{"formula": "monoclinic Y5LaP6", "sg": "C2/m", "xc": "DFT (r2SCAN)", "unit cell volume [Å³]": 570.0, "number of formula units Z": 2}
{"formula": "Ta2GaC MAX phase", "sg": "P63/mmc", "xc": "PET-OMAD-S (machine-learned potential)", "unit-cell volume (Z = 2) [Å³]": 112.1}
{"formula": "monoclinic Be2Ca2AsP3", "sg": "Pm", "xc": "DFT (r2SCAN)", "volume of the unit cell [Å³]": 141.1, "number of formula units Z": 1, "volume per atom [Å³]": 17.64}
{"formula": "delafossite AgLuO2", "xc": "DFT (r2SCAN)", "cell volume V (hexagonal axes) [Å³]": 187.2, "number of formula units Z": 3}
{"formula": "tetragonal CuMo2Al3", "sg": "P4/mmm", "xc": "DFT (PBEsol)", "unit cell volume (Z = 1) [Å³]": 87.77}
{"formula": "monoclinic YKSiS4", "sg": "P2_1", "xc": "r2SCAN+rVV10", "conventional cell volume [Å³]": 338.0, "number of formula units Z": 2, "volume per atom [Å³]": 24.14}
{"formula": "Zn2SeTe", "sg": "Pmn21", "xc": "PET-OMAD-S (machine-learned potential)", "volume of the conventional unit cell (8 atoms) [Å³]": 200.5}
{"formula": "Sr4Ga3Si", "sg": "Pmm2", "xc": "DFT (r2SCAN)", "volume of the unit cell (8 atoms) [Å³]": 242.5}